Calculated properties

[r2SCAN+U+rVV10] Na3Tl3MnCl8 in R-3m, No. 166: total magnetic moment = 0.00 μB per formula unit
[r2SCAN+U] Ca2Cr3O8 in P-1, No. 2: total magnetic moment = 6.00 μB per formula unit